Computed values

Crystal; Symmetry; Case; Theory; Remark; Result
SrAg₂Ga; R3̄m; +1.6% uniaxial strain along [1-100], other dimensions held; BLYP; -; "mean density of states in a window of roughly ±0.2 eV centred on E_F 0.514 states/eV per atom; mean magnitude of the group velocity on the Fermi surface 6.553 10⁵ m/s"
Fe₅Si; Cmmm; -; r²SCAN; -; "interband ε_2 at 3 eV 15; interband ε_2 at 5 eV 6.9"
TaNb4S8; P63/mmc; -; r²SCAN; -; "mean atoms-in-molecules (AIM) charge on Ta 1.89 e; mean atoms-in-molecules (AIM) charge on Nb 1.51 e; mean atoms-in-molecules (AIM) charge on S -0.99 e"
C₂Cl₄N₃P; Cmcm; at 1 GPa; HSE06+D3; -; "unit-cell parameter a 6.974 Å; lattice parameter b 12.70 Å; lattice constant c 8.496 Å; ρ 2.108 g/cc; mean distance to the closest neighbouring atom 1.550 Å; distance from nitrogen to the closest atom in its first coordination shell 1.303 Å"
K2P; R-3m; -; r²SCAN; -; "ρ 1.94 g/cc; decomposition energy (negative if stable) 35 meV per atom"
CrRh₅Cu₂; I4/mmm; -; r²SCAN; -; enthalpy of formation -0.04 eV/atom
Te₂SeSO₈; Cm; -; PBEsol+D3(BJ); doubtful: it includes the strain energy of another functional's geometry; enthalpy of formation -1.08 eV/atom
NbRuRhGe; I4̄m2; -; r²SCAN; -; "dip position in the reflection spectrum 550 nm; dip reflectivity R_dip 54 %"